First-principles data

Calculations on In4AlSb5 [Imm2] with BEEF-vdW yield a unit cell volume of 718.0 Å³ and a number of formula units Z of 2.

Calculations on Sb10F29 [Cm] with r2SCAN+rVV10 yield a unit cell volume of 2465 Å³, a number of formula units Z of 4 and a volume per atom of 15.80 Å³.

Calculations on BaAl2TiO6 [Imm2] with SevenNet-0 (machine-learned potential) yield a unit cell volume (20 atoms) of 219.8 Å³ and a volume per atom of 10.99 Å³.

Calculations on SnSiGe2 [P3m1] with PET-OMat-S (machine-learned potential) yield a unit cell volume of 103.2 Å³ and a number of formula units Z of 1.

With LAK, we obtain for CsLiS [P4/nmm] a unit cell volume (Z = 2) of 159.1 Å³.

With r2SCAN+D3(BJ), we obtain for In2Sb4Te9 [Cm] a unit cell volume (Z = 2) of 971.3 Å³.

Calculations on CaTiF6 [Fm-3m] with r2SCAN-L yield a unit cell volume of 559.6 Å³ and a number of atoms in the cell of 32.

Calculations on Pt4AgZn5 [P4/mmm] with DFT-r2SCAN yield a unit cell volume of 144.6 Å³, a number of formula units Z of 1 and a volume per atom of 14.46 Å³.